Crystal, Method, Remark, Effective work function [eV]
Bi3Mn on amorphous Al2O3, r2SCAN meta-GGA, a learned potential made the glass; this method failed a lab check: effective work function on HfO₂, 4.360